DFT results

AgScS2 (space group C2/m) / DFT-r2SCAN / field gradient Vzz (Ag) 11.9 ×10²¹ V/m² / field gradient's asymmetry (Ag) 0.80 / field gradient Vzz (Sc) 0.23 ×10²¹ V/m² / field gradient's asymmetry (Sc) 0.50 / quadrupole coupling size (Sc) 1.23 MHz / highest NQR line (Sc) 0.257 MHz
BiAu7Sr2 (space group P-4m2) / DFT-r2SCAN / field gradient Vzz (Sr) 4.11 ×10²¹ V/m² / field gradient's asymmetry (Sr) 0.01 / quadrupole coupling size (Sr) 30.3 MHz / highest NQR line (Sr) 5.06 MHz / field gradient Vzz (Bi) -36.0 ×10²¹ V/m² / field gradient's asymmetry (Bi) 0.00
SnZnPt6Ba2 (space group C2/m) / DFT-r2SCAN / field gradient Vzz (Ba) 1.65 ×10²¹ V/m² / field gradient's asymmetry (Ba) 0.72 / quadrupole coupling size (Ba) 9.42 MHz / highest NQR line (Ba) 5.10 MHz / field gradient Vzz (Zn) -9.99 ×10²¹ V/m² / field gradient's asymmetry (Zn) 0.19
C9H15NO7 (space group Cc) / r2SCAN+rVV10 / field gradient Vzz (N) 8.71 ×10²¹ V/m² / field gradient's asymmetry (N) 0.19 / quadrupole coupling size (N) 4.30 MHz / highest NQR line (N) 3.43 MHz
InCu2Pt5 (space group Pbam) / DFT-r2SCAN / field gradient Vzz (Cu) -1.44 ×10²¹ V/m² / field gradient's asymmetry (Cu) 0.68 / quadrupole coupling size (Cu) 7.67 MHz / highest NQR line (Cu) 4.13 MHz / field gradient Vzz (In) -8.32 ×10²¹ V/m² / field gradient's asymmetry (In) 0.19
BiCsCl14 (space group P1) / r2SCAN+rVV10 / field gradient Vzz (Cs) 3.31 ×10²¹ V/m² / field gradient's asymmetry (Cs) 0.37 / quadrupole coupling size (Cs) 0.275 MHz / highest NQR line (Cs) 0.058 MHz / field gradient Vzz (Bi) -26.4 ×10²¹ V/m² / field gradient's asymmetry (Bi) 0.77
C10H10K2O8S2 (space group P2_1/c) / r2SCAN+rVV10 / field gradient Vzz (K) -1.42 ×10²¹ V/m² / field gradient's asymmetry (K) 0.87 / quadrupole coupling size (K) 2.06 MHz / highest NQR line (K) 1.15 MHz / field gradient Vzz (S) -1.30 ×10²¹ V/m² / field gradient's asymmetry (S) 0.30
Mg3Ni2Zn (space group Fd-3m) / DFT-r2SCAN / field gradient Vzz (Mg) -1.33 ×10²¹ V/m² / field gradient's asymmetry (Mg) 0.47 / quadrupole coupling size (Mg) 6.40 MHz / highest NQR line (Mg) 1.85 MHz / field gradient Vzz (Ni) -1.19 ×10²¹ V/m² / field gradient's asymmetry (Ni) 0.00
V3MgY4O12 (space group P-1) / r2SCAN+U / field gradient Vzz (Mg) -1.01 ×10²¹ V/m² / field gradient's asymmetry (Mg) 0.91 / quadrupole coupling size (Mg) 4.88 MHz / highest NQR line (Mg) 1.31 MHz
EuMo6Se8 (space group R-3) / DFT-r2SCAN / field gradient Vzz (Eu) -11.4 ×10²¹ V/m² / field gradient's asymmetry (Eu) 0.14 / quadrupole coupling size (Eu) 248 MHz / highest NQR line (Eu) 74.2 MHz / field gradient Vzz (Mo) -3.29 ×10²¹ V/m² / field gradient's asymmetry (Mo) 0.48
GaIn3Pt (space group C2/m) / DFT-r2SCAN / field gradient Vzz (Ga) 8.84 ×10²¹ V/m² / field gradient's asymmetry (Ga) 0.17 / quadrupole coupling size (Ga) 36.5 MHz / highest NQR line (Ga) 18.4 MHz
PtAu2Ga2Sn2 (space group C2/m) / DFT-r2SCAN / field gradient Vzz (Ga) 7.13 ×10²¹ V/m² / field gradient's asymmetry (Ga) 0.57 / quadrupole coupling size (Ga) 29.5 MHz / highest NQR line (Ga) 15.5 MHz / field gradient Vzz (Sn) 19.7 ×10²¹ V/m² / field gradient's asymmetry (Sn) 0.24